First-principles data

With r2SCAN+rVV10, we obtain for PbCm2Br2 (space group P-3m1) a cell volume of 164.8 Å³, a number of atoms in the cell of 5 and a volume per atom of 32.95 Å³. With r2SCAN, we obtain for Rb2InScS4 (space group P-3m1, no. 164) a unit cell volume of 198.7 Å³ and a number of atoms in the cell of 8. Calculations on BaTiIrGa (space group F-43m, no. 216) with r2SCAN yield a unit cell volume of 312.0 Å³ and a number of atoms in the cell of 16. Calculations on MnNbOF5·4H2O (space group P21, no. 4) with r2SCAN+rVV10 yield a cell volume V of 394.4 Å³, a number of atoms in the cell of 40 and a volume per atom of 9.860 Å³. Calculations on NbMnSi (space group P-62m) with PET-OMat-S (machine-learned potential) yield a cell volume of 126.3 Å³ and a number of formula units Z of 3. With PBEsol, we obtain for SnMoO5 (space group Amm2, no. 38) a cell volume V of 194.8 Å³, a number of formula units Z of 2 and a volume per atom of 13.92 Å³. Calculations on Zr2SeS2 (space group C2/m, no. 12) with PBEsol yield a unit cell volume of 410.8 Å³, a number of atoms in the cell of 20 and a volume per atom of 20.54 Å³. Calculations on C15 CaAl2 with RPBE yield a unit-cell volume (24 atoms) of 531.4 Å³ and a volume per atom of 22.14 Å³. With MACE-MPA-0+D3(BJ) (machine-learned potential), we obtain for InGa3TeSe3 (space group Cm, no. 8) a unit-cell volume (16 atoms) of 429.7 Å³. Calculations on SmRhZn (space group Pnma, no. 62) with r2SCAN yield a unit cell volume (12 atoms) of 232.1 Å³ and a volume per atom of 19.34 Å³. Calculations on Ba2Y5H12 (space group I4/mmm) with r2SCAN yield a cell volume (38 atoms) of 576.8 Å³. With r2SCAN+U, we obtain for Fr2LiCrF6 (space group P-3m1, no. 164) a unit cell volume of 179.1 Å³ and a number of atoms in the cell of 10. With r2SCAN+rVV10, we obtain for Ba4Bi3 (space group I-43d, no. 220) a unit cell volume of 1189 Å³, a number of formula units Z of 4 and a volume per atom of 42.45 Å³. Calculations on VNiGa (space group F-43m, no. 216) with r2SCAN yield a cell volume of 167.9 Å³ and a number of formula units Z of 4. Calculations on Be2CGe (space group P63/mmc, no. 194) with PET-OMat-S (machine-learned potential) (remark: doubtful: it relaxed to a cell whose proportions differ from the given one's by over 8%) yield a cell volume (8 atoms) of 97.94 Å³. Calculations on Cu2ZnIn2Se2S3 (space group Cm, no. 8) with HSE06 yield a conventional cell volume (20 atoms) of 450.0 Å³.